formula, space group, functional, result, expt.
Ta2Ni2Os, I4/mmm, DFT (PBE), ρ 15.45 g/cc; cohesive energy 7.17 eV per atom; density of states at the Fermi level 0.60 per eV per atom, -
La2 O6 S1, C2/c, r2SCAN+rVV10, ρ 5.51 g/cc; ΔE vs. competing phases -134 meV/atom; cohesive energy 6.20 eV per atom, density = 5.58 g/cm³ (X-ray density)